First-principles data

- SbO(PO₄) [C2/c]: derived from diffusion Monte Carlo on cohesion (with LDA's fixed nodes) and from the RPA on formation and cohesion (on r²SCAN's orbitals) shortfall of the RPA's cohesive energy 0.32 eV per atom